Simulation summary

HfSn2 (P6222)
functional: r²SCAN
average partial charge on hafnium by Bader partitioning: 1.25 e
average partial charge on tin by Bader partitioning: -0.63 e

K3Y2CrSe6 (#12)
functional: r²SCAN+rVV10
average partial charge on potassium by Bader partitioning: 0.79 e
average partial charge on yttrium by Bader partitioning: 1.96 e
average partial charge on chromium by Bader partitioning: 1.32 e
average partial charge on selenium by Bader partitioning: -1.27 e

Sc3PtAu2 (P4/mmm)
functional: r²SCAN
average partial charge on scandium by Bader partitioning: 1.67 e
average partial charge on platinum by Bader partitioning: -1.81 e
average partial charge on gold by Bader partitioning: -1.60 e

Na3LiNp2Se6 (#12)
functional: r²SCAN+rVV10
average partial charge on sodium by Bader partitioning: 0.86 e
average partial charge on lithium by Bader partitioning: 0.91 e
average partial charge on neptunium by Bader partitioning: 1.92 e
average partial charge on selenium by Bader partitioning: -1.22 e

ordered BaGa1.5Al2.5 (#72)
functional: r²SCAN
average partial charge on barium by Bader partitioning: 1.17 e
average partial charge on gallium by Bader partitioning: -1.47 e
average partial charge on aluminum by Bader partitioning: 0.41 e

Ni2MnAl (#123)
functional: r²SCAN
average partial charge on nickel by Bader partitioning: -1.12 e
average partial charge on manganese by Bader partitioning: 0.53 e
average partial charge on aluminum by Bader partitioning: 1.72 e

InTi3N2 (#194)
functional: r²SCAN
average partial charge on indium by Bader partitioning: -0.85 e
average partial charge on titanium by Bader partitioning: 1.54 e
average partial charge on nitrogen by Bader partitioning: -1.88 e

BaFeN2 (C2/c)
functional: r²SCAN
average partial charge on barium by Bader partitioning: 1.48 e
average partial charge on iron by Bader partitioning: 1.19 e
average partial charge on nitrogen by Bader partitioning: -1.33 e

Tl4Sn5S12 (#2)
functional: r²SCAN+rVV10
average partial charge on thallium by Bader partitioning: 0.65 e
average partial charge on tin by Bader partitioning: 1.64 e
average partial charge on sulfur by Bader partitioning: -0.90 e

Sr2PdGe (R3m)
functional: r²SCAN+rVV10
average partial charge on strontium by Bader partitioning: 1.03 e
average partial charge on palladium by Bader partitioning: -1.10 e
average partial charge on germanium by Bader partitioning: -0.96 e

Sr2CoScO5 (P21)
functional: r²SCAN+U
average partial charge on strontium by Bader partitioning: 1.59 e
average partial charge on cobalt by Bader partitioning: 1.56 e
average partial charge on scandium by Bader partitioning: 2.04 e
average partial charge on oxygen by Bader partitioning: -1.35 e

Ta2Se8I (I422)
functional: r²SCAN+rVV10
average partial charge on tantalum by Bader partitioning: 1.73 e
average partial charge on selenium by Bader partitioning: -0.39 e
average partial charge on iodine by Bader partitioning: -0.34 e

SrCaMnNbO6 (#119)
functional: r²SCAN+U
average partial charge on strontium by Bader partitioning: 1.64 e
average partial charge on calcium by Bader partitioning: 1.66 e
average partial charge on manganese by Bader partitioning: 1.88 e
average partial charge on niobium by Bader partitioning: 2.84 e
average partial charge on oxygen by Bader partitioning: -1.34 e

WIr2 (#62)
functional: r²SCAN
average partial charge on tungsten by Bader partitioning: 1.17 e
average partial charge on iridium by Bader partitioning: -0.59 e

La2RuRh4B4 (#69)
functional: r²SCAN
average partial charge on lanthanum by Bader partitioning: 1.55 e
average partial charge on ruthenium by Bader partitioning: -0.46 e
average partial charge on rhodium by Bader partitioning: -0.46 e
average partial charge on boron by Bader partitioning: -0.20 e

Ba5Sb3 (#193)
functional: r²SCAN+rVV10
average partial charge on barium by Bader partitioning: 1.19 e
average partial charge on antimony by Bader partitioning: -1.88 e

Sr5SnSi2 (#140)
functional: r²SCAN
average partial charge on strontium by Bader partitioning: 1.28 e
average partial charge on tin by Bader partitioning: -2.58 e
average partial charge on silicon by Bader partitioning: -1.92 e

Ca3Mg7Zn4 (C2/m)
functional: r²SCAN
average partial charge on calcium by Bader partitioning: 1.33 e
average partial charge on magnesium by Bader partitioning: 0.98 e
average partial charge on zinc by Bader partitioning: -2.72 e

TiPd2Cu (#59)
functional: r²SCAN
average partial charge on titanium by Bader partitioning: 1.55 e
average partial charge on palladium by Bader partitioning: -0.72 e
average partial charge on copper by Bader partitioning: -0.11 e

La2Au3Ga4Ge (#115)
functional: r²SCAN
average partial charge on lanthanum by Bader partitioning: 1.61 e
average partial charge on gold by Bader partitioning: -1.26 e
average partial charge on gallium by Bader partitioning: 0.26 e
average partial charge on germanium by Bader partitioning: -0.49 e

Ca3La3(BO3)5 (P63mc)
functional: r²SCAN
average partial charge on calcium by Bader partitioning: 1.60 e
average partial charge on lanthanum by Bader partitioning: 2.24 e
average partial charge on boron by Bader partitioning: 2.41 e
average partial charge on oxygen by Bader partitioning: -1.57 e

La3Ni2Ge4 (#12)
functional: r²SCAN
average partial charge on lanthanum by Bader partitioning: 1.54 e
average partial charge on nickel by Bader partitioning: -0.60 e
average partial charge on germanium by Bader partitioning: -0.85 e

MnIn2SnBr6 (#14)
functional: r²SCAN+U+rVV10
average partial charge on manganese by Bader partitioning: 1.36 e
average partial charge on indium by Bader partitioning: 0.75 e
average partial charge on tin by Bader partitioning: 1.21 e
average partial charge on bromine by Bader partitioning: -0.68 e

LaMnN2 (#59)
functional: r²SCAN
average partial charge on lanthanum by Bader partitioning: 1.83 e
average partial charge on manganese by Bader partitioning: 1.42 e
average partial charge on nitrogen by Bader partitioning: -1.62 e